r2SCAN predicts that a random mixed crystal of Hf0.5Zr1.5CuSb3 (#115) has a mixing enthalpy of -0.1 meV/atom, a regular solution parameter Ω of -0.002 eV per shared site, a ρ of 8.22 g/cc and an excess volume relative to Vegard's law of 0.0 %.
r2SCAN+rVV10 predicts that a random mixed crystal of Bi1.5Fe0.5S3 (#1) (remark: The cell didn't keep the structure that is given, since its atoms moved up to 1.1 Å from their sites, so its values are those of a distorted form) has a mixing enthalpy of 61.6 meV/atom, a regular solution parameter Ω of 0.821 eV per shared site, a ρ of 5.67 g/cc and an excess volume relative to Vegard's law of 7.4 %.
r2SCAN gives a random mixed crystal of Sc0.938Mo0.062N (#225) a mixing enthalpy of -31.7 meV/atom, a regular solution parameter Ω of -1.082 eV per shared site, a net spin magnetization of 0.00 μ_B/atom, a ρ of 4.59 g/cc and an excess volume relative to Vegard's law of -0.6 %.
r2SCAN+rVV10 predicts that a random mixed crystal of Bi1.25Ru0.75Te3 (#166) has a mixing enthalpy of 34.9 meV/atom, a regular solution parameter Ω of 0.373 eV per shared site, a ρ of 8.01 g/cc and an excess volume relative to Vegard's law of -0.6 %.
r2SCAN gives a random mixed crystal of Zn0.622Pb0.378S (#216) (remark: The cell didn't keep the structure that is given, since its atoms moved up to 1.4 Å from their sites and it was strained by 6%, so its values are those of a distorted form) a mixing enthalpy of 46.1 meV/atom, a regular solution parameter Ω of 0.392 eV per shared site, a ρ of 5.39 g/cc and an excess volume relative to Vegard's law of -6.4 %.
r2SCAN+U predicts that a random alloy of LaTi0.5Rh0.5O3 (Pnma) has a mixing enthalpy of -32.8 meV/atom, a regular solution parameter Ω of -0.656 eV per shared site, a net spin magnetization of 0.00 μ_B/atom, a ρ of 6.81 g/cc and an excess volume relative to Vegard's law of 1.7 %.
r2SCAN predicts that a random mixed crystal of Pb0.75Ir0.25O2 (#136) has a mixing enthalpy of 24.5 meV/atom, a regular solution parameter Ω of 0.392 eV per shared site, a net spin magnetization of 0.10 μ_B/atom, a ρ of 9.76 g/cc and an excess volume relative to Vegard's law of 1.4 %.
r2SCAN predicts that a random alloy of Y0.75Zr0.25B2 (P6/mmm) has a mixing enthalpy of 18.4 meV/atom, a regular solution parameter Ω of 0.294 eV per shared site, a ρ of 5.28 g/cc and an excess volume relative to Vegard's law of -0.2 %.
r2SCAN gives a random mixed crystal of Ag0.5Cu1.5ZnSiS4 (#7) a mixing enthalpy of 9.2 meV/atom, a regular solution parameter Ω of 0.196 eV per shared site, a ρ of 4.13 g/cc and an excess volume relative to Vegard's law of -0.1 %.
r2SCAN predicts that a random alloy of In0.5Al1.5O3 (R-3c) has a mixing enthalpy of 85.5 meV/atom, a regular solution parameter Ω of 1.140 eV per shared site, a ρ of 5.08 g/cc and an excess volume relative to Vegard's law of 0.9 %.
r2SCAN predicts that a random mixed crystal of Lu0.625Gd0.375TaO4 (#13) has a mixing enthalpy of 2.8 meV/atom, a regular solution parameter Ω of 0.073 eV per shared site, a ρ of 9.40 g/cc and an excess volume relative to Vegard's law of 0.0 %.
r2SCAN gives a random mixed crystal of Zr0.733Ta0.267C (#225) a mixing enthalpy of -28.4 meV/atom, a regular solution parameter Ω of -0.290 eV per shared site, a ρ of 8.47 g/cc and an excess volume relative to Vegard's law of -0.5 %.
r2SCAN gives a random alloy of Ca0.754Sr0.246O (Fm-3m) a mixing enthalpy of 25.1 meV/atom, a regular solution parameter Ω of 0.270 eV per shared site, a ρ of 3.85 g/cc and an excess volume relative to Vegard's law of 0.4 %.
r2SCAN+rVV10 gives a random mixed crystal of Bi2Ge0.25Mn0.75Te4 (#166) a mixing enthalpy of -0.9 meV/atom, a regular solution parameter Ω of -0.035 eV per shared site and a ρ of 7.31 g/cc.
r2SCAN gives a random mixed crystal of Cu2Zn0.333Mg0.667SiSe4 (#31) a mixing enthalpy of 1.2 meV/atom, a regular solution parameter Ω of 0.042 eV per shared site, a ρ of 4.87 g/cc and an excess volume relative to Vegard's law of 0.0 %.
r2SCAN gives a random mixed crystal of Ga0.35In0.65TaO4 (#13) a mixing enthalpy of 12.1 meV/atom, a regular solution parameter Ω of 0.320 eV per shared site, a ρ of 8.23 g/cc and an excess volume relative to Vegard's law of 0.1 %.